| formula | symmetry | case | functional | remark | result |
|---|---|---|---|---|---|
| ZnInAlO4 | Cmcm | Zr_In center | a hydrogen-like model (on r²SCAN's band mass) | a hydrogen-like estimate | HSE06 donor charge transition level below the conduction band minimum 0.03 eV; HSE06 trap depth of the deepest defect level, relative to the nearest band edge 0.03 eV |
| CO2 (001) surface | P42/mnm | CO2 termination above CO2 | r²SCAN+rVV10 | - | surface energy 0.13 J m-2 |
| La2Pd3PtIn2 | P3m1 | - | r2SCAN meta-GGA | - | color coordinate L* 69; a* (CIELAB colour) 13; yellowness (b*) -1; CIELAB chroma 13 |
| MnPd4Pt | C2/m | +1% (001) biaxial strain | r2SCAN meta-GGA | - | total magnetic moment per atom 0.00 μ_B/atom |
| CrFeIr2 | Pmmm | - | DFT (PBEsol) | - | bulk modulus B 280 GPa |
| MgMoSe4 | C2/c | +3% biaxial strain in the (010) plane | HSE03 | - | calculated direct gap E_g,dir 0.625 eV |
| HfCr6Ga6 | Imm2 | - | r2SCAN meta-GGA | - | Hf 5d PDOS per atom integrated over occupied states 3.0; E_F-referenced center of mass of the occupied Hf 5d partial DOS -2.34 eV; Cr 3d PDOS per atom integrated over occupied states 5.0; E_F-referenced center of mass of the occupied Cr 3d partial DOS -2.19 eV; Ga 4s PDOS per atom integrated over occupied states 1.1; E_F-referenced center of mass of the occupied Ga 4s partial DOS -6.60 eV |
| TlAg(SO4)2 | C2/m | - | r2SCAN meta-GGA | - | energy above the convex hull 0.0 meV per atom; cohesive energy E_c 3.97 eV/atom; mass density 5.00 g/cm³; formation energy per atom including spin-orbit coupling -1.156 eV/atom |
| Sr3P2S8 | R-3c | 300 K | r²SCAN+rVV10 | - | median heat-carrier MFP 7.6 nm; median v_g of heat-carrying phonons 1.9 km/s; median relaxation time τ of the heat carriers 3.3 ps |
| Ni(UO2)2(PO4)2·12H2O | P-1 | - | r²SCAN+U+rVV10 | - | ΔE_f -1.64 eV/atom |
| CeHf3O8 | P-1 | - | r²SCAN shifted to the HSE06 gap | - | zero-frequency electronic refractive index 2.12; high-frequency dielectric constant ε_∞ 4.52; n at 589 nm 2.18; long-wavelength Δn 0.061; refractive-index anisotropy at 589 nm 0.067; Abbe no. 28 |
| LiCuZrTe3 | C2/m | - | B3LYP | - | ΔE_f -0.90 eV/atom |